Computed values

| compound | method | valence offset (film less substrate) [eV] | conduction offset (film less substrate) [eV] |
|---|---|---|---|
| AlN(10-10)/AlInN2(100) [wurtzite (11-20)], coincidence cell 2 | r2SCAN+rVV10 with HSE06 band edges | -0.259 | 2.87 |
| rhombohedral Al2O3(0001)/CaGa2As2(10-14) | r2SCAN+rVV10 with HSE06 band edges | -5.23 | 2.56 |
| Si(100)/hexagonal MoS2(0001) | r2SCAN+rVV10 with HSE06 band edges | 0.26 | -0.07 |
| YScO3(110)/Ta2O5(100) | r2SCAN+rVV10 with HSE06 band edges | 0.07 | 1.68 |